tetragonal MgPt2Al in I4/mmm / vdW-DF3-opt1 / conventional cell volume (Z = 2) 117.9 Å³